First-principles data

We ran r2SCAN+rVV10 on the body-centered cubic Na(100)/kesterite-type Cu2ZnGeTe4(001) interface and found that its shortest distance across is 2.80 Å and its interface dipole is -2.31 eV. We ran r2SCAN+rVV10 on the face-centered cubic Al(100)/hexagonal NaO(10-10) interface and found that its shortest distance across is 1.72 Å and its interface dipole is 2.63 eV. We ran r2SCAN+rVV10 on the orthorhombic Ti3B4(001)/SiO2(001) [P4_12_12] interface and found that its shortest distance across is 1.97 Å. When the orthorhombic HfSi2(010)/orthorhombic KCuO2(010) interface is calculated with r2SCAN+rVV10, the shortest distance across is 1.73 Å. When the face-centered cubic Pt(111)/orthorhombic SrCaSn(100) interface, lattice match 2 is calculated with r2SCAN+rVV10, the shortest distance across is 2.62 Å and the interface dipole is 3.76 eV. When the hexagonal Re(0001)/tetragonal SrO2(001) interface is calculated with r2SCAN+rVV10, the shortest distance across is 2.01 Å and the interface dipole is -0.291 eV. When the cubic HoTe(100)/rhombohedral Ge4As2Te7(0001) interface is calculated with r2SCAN+rVV10, the shortest distance across is 2.96 Å and the interface dipole is -0.77 eV. When the 3C-Ag(100)/tetragonal ZnGa2Te4(100) interface is calculated with r2SCAN+rVV10, the shortest distance across is 2.70 Å and the interface dipole is -0.72 eV.